NbGe (space group P6_3/mmc) / PBEsol+DMFT / γ_el 4.858 mJ/(mol K²)
Sc4CCl6 (space group Pbam) / r2SCAN / ΔE_hull 0.0 meV atom⁻¹ / cohesive energy 4.96 eV/atom / N(E_F) 0.36 per eV per atom / bare electronic specific heat coefficient γ 9.2 mJ/(mol K²) / D_calc 2.67 g cm⁻³
CaPd2SnSi (space group I4mm) / PBEsol+DMFT / γ_el 5.565 mJ/(mol K²)
amorphous Mo67Si33 / r2SCAN (remark: a learned potential made the glass; some cells are partly ordered) / N(E_F) 0.62 per eV per atom / bare electronic specific heat coefficient 1.8 ×10⁻⁴ k_B/K per atom